Calculated properties

Crystal	Space group	Functional	Shear modulus [GPa]	Elastic modulus [GPa]
EuHgSn	P6₃mc	r2SCAN+rVV10	32	79